First-principles data

DFT-r2SCAN predicts that Ca2Ga2Sb (R-3m) has a root-mean-square Fermi velocity of 5.90 10⁵ m/s and a ratio of the middle to the lowest plasma frequency of 1.0. DFT-r2SCAN gives FeIr3 (Cmmm) a root-mean-square Fermi velocity of 4.75 10⁵ m/s.